When Nb3O9Pb2Sn in P-3m1 is calculated with PBEsol, the volume of the conventional unit cell (15 atoms) is 196.9 Å³.

When MnNaO2 in C2/m is calculated with r²SCAN+U+rVV10, the volume of the conventional unit cell is 433.2 Å³, the number of formula units Z is 10 and the volume per atom is 10.83 Å³.

We ran GFN1-xTB (tight binding) on ordered Si0.5Sn0.5 in Amm2 and found that its volume of the conventional unit cell (16 atoms) is 415.5 Å³.

We ran r²SCAN on AgLi2Pb in F-43m and found that its volume of the conventional unit cell is 299.4 Å³ and its number of formula units Z is 4.